At the DFT-PBE level, CsCl-type IrAl shows a unit-cell volume of 27.49 Å³, a number of atoms in the cell of 2 and a volume per atom of 13.74 Å³. According to DFT-r2SCAN, B2NP (space group Pmn21, No. 31) has a cell volume of 69.20 Å³ and a number of formula units Z of 2. According to DFT-r2SCAN, ScAl3N4 (space group Pm, No. 6) has a volume of the unit cell (8 atoms) of 90.63 Å³. At the rev-vdW-DF2 level, WMoS4 (space group P-6m2) shows a unit cell volume of 107.3 Å³ and a number of formula units Z of 1. At the DFT-PBE level, Y3FeAu4Cd (space group R-3) shows a unit cell volume (hexagonal axes, Z = 6) of 1173 Å³. According to DFT-HSE06, CdHg2In3Sb3S3 (space group Cm, No. 8) (remark: doubtful: this method may have relaxed the cell to another structure than the given one) has a unit cell volume (Z = 2) of 754.3 Å³ and a volume per atom of 31.43 Å³. According to r2SCAN+D3, tetragonal potassium borohydride has a volume of the unit cell (Z = 2) of 139.0 Å³. According to DFT-PBEsol, Hf4CoAg (space group P4/mmm) has a unit cell volume of 110.8 Å³ and a number of atoms in the cell of 6. At the PET-OMAD-S (machine-learned potential) level, AlB2As2Sb (space group P3m1, No. 156) shows a volume of the unit cell of 108.6 Å³, a number of atoms in the cell of 6 and a volume per atom of 18.10 Å³. At the DFT-PBEsol level, Sc4InN5 (space group R-3m, No. 166) shows a unit cell volume (hexagonal axes) of 342.4 Å³, a number of atoms in the cell of 30 and a volume per atom of 11.41 Å³. At the MACE-MPA-0 (machine-learned potential) level, Cd3Pb4S3Se4 (space group R3m, No. 160) shows a cell volume V (hexagonal axes, 42 atoms) of 1085 Å³ and a volume per atom of 25.84 Å³. At the DFT-PBE level, SrAl2 (space group Imma, No. 74) shows a volume of the conventional unit cell of 302.0 Å³, a number of atoms in the cell of 12 and a volume per atom of 25.17 Å³. According to DFT-r2SCAN, Mo3WS6 (space group Pm, No. 6) has a unit-cell volume of 167.1 Å³, a number of formula units Z of 1 and a volume per atom of 16.71 Å³. According to SevenNet-l3i5 (machine-learned potential), KNaBiNbO6 (space group Pmmm, No. 47) has a volume of the unit cell (10 atoms) of 140.3 Å³. At the DFT-HSE06 level, Cs2CaTe2 (space group Ibam, No. 72) shows a unit cell volume (Z = 4) of 1018 Å³. According to DFT-PBEsol, ScHfGa6 (space group P4/mmm) has a unit cell volume of 132.2 Å³, a number of formula units Z of 1 and a volume per atom of 16.53 Å³. At the PBE+D3 level, red bronze KMo3O9 (space group C2/m, No. 12) shows a volume of the conventional unit cell (Z = 4) of 721.2 Å³ and a volume per atom of 13.87 Å³. According to DFT-PBEsol, CdHgTe2 (space group P3m1, No. 156) has a unit cell volume of 137.5 Å³ and a number of formula units Z of 1. At the DFT-r2SCAN level, Al5Ga3N8 (space group C222, No. 21) shows a unit-cell volume of 277.8 Å³, a number of formula units Z of 2 and a volume per atom of 8.682 Å³. According to DFT-r2SCAN, Ca2Au3Si (space group R-3m, No. 166) has a cell volume (hexagonal axes) of 360.6 Å³ and a number of formula units Z of 3. At the DFT-PBEsol level, Hf5C4N (space group Immm, No. 71) shows a unit cell volume (Z = 2) of 241.6 Å³. At the vdW-DF3-opt2 level, GeAs2Te4 (space group R3m) shows a cell volume (hexagonal axes) of 569.7 Å³, a number of atoms in the cell of 21 and a volume per atom of 27.13 Å³. At the mBEEF level, Ba2IrNiO6 (space group Fm-3m, No. 225) shows a unit cell volume of 526.9 Å³, a number of atoms in the cell of 40 and a volume per atom of 13.17 Å³. According to DFT-PBEsol, SrGeCO (space group R3m, No. 160) has a cell volume (hexagonal axes, Z = 3) of 218.8 Å³ and a volume per atom of 18.23 Å³. At the HSE03 level, Zr3MoC4 (space group R-3m, No. 166) shows a unit-cell volume (hexagonal axes) of 290.0 Å³ and a number of atoms in the cell of 24. According to SevenNet-0 (machine-learned potential), Mg2YAg (space group F-43m, No. 216) has a cell volume V (Z = 4) of 364.3 Å³. According to DFT-r2SCAN, Ca2PbSnO6 (space group P21/c, No. 14) has a cell volume of 260.3 Å³, a number of atoms in the cell of 20 and a volume per atom of 13.01 Å³. According to DFT (LDA), Na3Tl3Ga2N6 (space group P-6, No. 174) has a unit cell volume of 212.6 Å³ and a number of formula units Z of 1. At the DFT-r2SCAN level, cubic silicon pyrophosphate (space group Pa-3, No. 205) shows a unit cell volume (Z = 4) of 449.6 Å³ and a volume per atom of 11.24 Å³. According to DFT-PBEsol, GeMgSeTe (space group P4/mmm, No. 123) has a unit cell volume of 93.30 Å³ and a number of atoms in the cell of 4. According to PET-MAD-S 1.6 (machine-learned potential), Cu3Au-type Pt3Sn has a cell volume V (4 atoms) of 64.86 Å³ and a volume per atom of 16.21 Å³. At the DFT-HSE06 level, Sc4O (space group Pm-3m) shows a cell volume of 94.93 Å³, a number of atoms in the cell of 5 and a volume per atom of 18.99 Å³.